Within r2SCAN meta-GGA, SnHfO$_4$ (space group No. 65) is found to have an O vacancy formation energy E$_{vac}$ at the surface of 3.29 eV.

Within r2SCAN meta-GGA, MgTeO4 (space group P21/c) (element: O, face: (1 0 0)) is found to have an O vacancy formation energy E$_{vac}$ at the surface of 0.47 eV.